Calculated properties

| compound | space group | theory | remark | result |
|---|---|---|---|---|
| K2NaNb3S9 | P3m1 | PBE | - | volume of the conventional unit cell 359.7 Å³; number of formula units Z 1 |
| AlRh7 | Fm-3m | PET-OMat-S (machine-learned potential) | - | volume of the conventional unit cell (Z = 4) 446.8 Å³ |
| ordered CuIn0.5Al0.5O2 | R-3m | PBEsol | - | volume of the conventional unit cell (hexagonal axes) 282.3 Å³; number of atoms in the cell 24 |
| Cu3Au-type Pt3V | - | MACE-MPA-0 (machine-learned potential) | - | volume of the conventional unit cell 60.43 Å³; number of atoms in the cell 4 |
| Ga2CaTe4 | I422 | r2SCAN | - | volume of the conventional unit cell (Z = 2) 443.8 Å³ |
| Au4CaP2 | R-3m | PET-MAD-S 1.6 (machine-learned potential) | - | volume of the conventional unit cell (hexagonal axes) 400.4 Å³; number of atoms in the cell 21 |
| R-niobium pentoxide | - | rev-vdW-DF2 | - | volume of the conventional unit cell 198.5 Å³; number of formula units Z 2 |
| MnO | Cmc21 | HSE12s | doubtful: it relaxed to a cell whose proportions differ from the given one's by over 8% | volume of the conventional unit cell (8 atoms) 106.1 Å³ |